Calculated properties

Formula  Space group  System  Method  Midgap formation energy [eV]
BiSbTe3  P2/m  Sb on Bi's site, in the growth that favours it most  r²SCAN+rVV10 with HSE06 band edges  0.01